First-principles data

[r²SCAN+rVV10] trigonal PbEu₃I₈ [P3m1]: effective density of valence states at 300 K = 1.1e+21 per cm³, distance to the next valence band of its spin = 0.00 eV, distance to the valence top of the other spin = 2.41 eV
[r²SCAN+rVV10] K2LaPuS4 [P2/m]: effective density of valence states at 300 K = 2e+20 per cm³, distance to the next valence band of its spin = 0.00 eV, distance to the valence top of the other spin = 1.60 eV
[r²SCAN+U] monoclinic MgTi₁₁O₂₀ [Pm]: effective density of valence states at 300 K = 4.9e+20 per cm³, distance to the next valence band of its spin = 0.02 eV, distance to the valence top of the other spin = 0.18 eV
[r²SCAN+U+rVV10] monoclinic TlSrTiCl₆ [Cc]: effective density of valence states at 300 K = 2.1e+20 per cm³, distance to the next valence band of its spin = 0.00 eV, distance to the valence top of the other spin = 1.36 eV
[r²SCAN+rVV10] rhombohedral CsPuS₂ [R3̄m]: effective density of valence states at 300 K = 1.3e+19 per cm³, distance to the next valence band of its spin = 0.48 eV, distance to the valence top of the other spin = 2.08 eV
[r²SCAN+rVV10] tetragonal Rb₄CrS₄ [P4₂/nmc]: effective density of valence states at 300 K = 8.6e+19 per cm³, distance to the next valence band of its spin = 0.03 eV, distance to the valence top of the other spin = 0.83 eV
[r2SCAN] Sr6Ir5O15 [R32]: effective density of valence states at 300 K = 6.7e+20 per cm³, distance to the next valence band of its spin = 0.15 eV, distance to the valence top of the other spin = 0.02 eV
[r²SCAN+U] trigonal RbInUCl₆ [P3̄1c]: effective density of valence states at 300 K = 1.4e+20 per cm³, distance to the next valence band of its spin = 0.00 eV, distance to the valence top of the other spin = 0.43 eV